First-principles data

Compound  Symmetry  Case  Theory  Calculated band gap [eV]
MgTa2B6  P6/mmm  -  r2SCAN  0.00
KRbNaIrBr6  Cm, #8  -  optB86b-vdW  1.66
RhIrZnGe  F-43m, #216  -  HSE06  0.00
Ca2NiRhO6  P2_1/c, #14  -  r2SCAN+U  0.42
ScInN2  R3m  -0.75% uniaxial strain along [0001]  PBEsol  1.28
ScYAsSb  R3m, #160  -  r2SCAN+D3(BJ)  0.00
TlLiCd3O4  Cm  -  r2SCAN  1.57
HMnOI  Pmc2_1, #26  -  DSH  2.67